First-principles data

- cubic LiBeSb in No. 216: HSE06 unit cell volume (Z = 4) 200.5 Å³
- monoclinic Fe2Pd8Au in No. 12: PBEsol cell volume 316.4 Å³, number of atoms in the cell 22
- hexagonal close-packed aluminum: r2SCAN volume of the unit cell 31.92 Å³, number of atoms in the cell 2
- tetragonal CdPdIn2Te4 in No. 121: r2SCAN cell volume V 539.2 Å³, number of formula units Z 2
- monoclinic Y3Ni19B10 in No. 12: r2SCAN unit-cell volume 649.0 Å³, number of atoms in the cell 64
- orthorhombic PbCdSeTe in No. 25: PBE volume of the conventional unit cell 153.9 Å³, number of formula units Z 1
- monoclinic LaLu(BO3)2 in No. 11: PBE conventional cell volume (20 atoms) 240.4 Å³
- orthorhombic VNbO4 in No. 65: MACE-MPA-0 (machine-learned potential) cell volume V 139.7 Å³, number of formula units Z 2
- trigonal LaYSc2O6 in No. 156: SevenNet-l3i5 (machine-learned potential) cell volume V 134.1 Å³, number of atoms in the cell 10
- SrO2 in Immm: r2SCAN cell volume V 91.25 Å³, number of atoms in the cell 6, volume per atom 15.21 Å³
- cubic Ba3Hg3Bi4 in No. 220: r²SCAN+rVV10 cell volume 1334 Å³, number of atoms in the cell 40
- tetragonal Ba3Ta4O12 in No. 123: r2SCAN cell volume (19 atoms) 264.7 Å³
- trigonal FeNbO2F4 in No. 147: r²SCAN+U+rVV10 cell volume V (Z = 3) 313.9 Å³
- BaMgTe2 in R3m: r2SCAN unit cell volume (hexagonal axes) 410.1 Å³, number of atoms in the cell 12
- monoclinic KLi2UCl6 in No. 15: r²SCAN+U cell volume (Z = 4) 1246 Å³
- monoclinic La4CuAu2As8 in No. 8: r2SCAN cell volume (Z = 2) 702.6 Å³, volume per atom 23.42 Å³